Q: What does r²SCAN give for Sr₃EuO₄ [C2/m]?
A: The unit cell volume is 271.0 Å³, the number of atoms in the cell is 16 and the volume per atom is 16.94 Å³.

Task: estimate the r²SCAN result for MgNb₂Si [Pmc2₁].
Answer: unit cell volume (Z = 20) 1438 Å³

Task: estimate the SevenNet-0 (machine-learned potential) result for LiH₂OBr [Cmcm].
Answer: unit cell volume (40 atoms) 525.4 Å³

Task: estimate the r²SCAN result for FrHS₂O₇ [P1̄].
Answer: unit cell volume (22 atoms) 368.9 Å³

Task: estimate the r²SCAN result for ErMo₃ [R3̄m].
Answer: unit cell volume (hexagonal axes) 684.0 Å³ and number of formula units Z 9

Task: estimate the N12 result for Ga₅AlP₄Bi₂ [Pmm2].
Answer: unit cell volume 279.4 Å³, number of formula units Z 1 and volume per atom 23.29 Å³

Q: What does PBEsol give for Hf₃Si [Cmcm]?
A: The unit cell volume (16 atoms) is 299.3 Å³ and the volume per atom is 18.70 Å³.

Q: What does r²SCAN give for Nb₅B₈F₂ [R3̄m]?
A: The unit cell volume (hexagonal axes) is 485.1 Å³ and the number of atoms in the cell is 45.

Task: estimate the r²SCAN result for Ba₃TiS₅ [I4/mcm].
Answer: unit cell volume 1004 Å³ and number of formula units Z 4

Q: What does PBEsol give for Sc₃AlN₄ [C2/m]?
A: The unit cell volume (32 atoms) is 336.9 Å³.

Task: estimate the CHGNet 0.3.0 (machine-learned potential) result for Ni₄In₃Sn₂Sb [P3m1].
Answer: unit cell volume 190.4 Å³, number of atoms in the cell 10 and volume per atom 19.04 Å³

Task: estimate the PET-MAD-S 1.6 (machine-learned potential) result for BaZnGe [P6₃/mmc].
Answer: unit cell volume (6 atoms) 164.4 Å³